Computed values

compound & symmetry & method & unit cell volume [Å³] & number of formula units Z \\
\hline
RuIr & Pmma, no. 51 & DFT (LDA) & 53.55 & 2 \\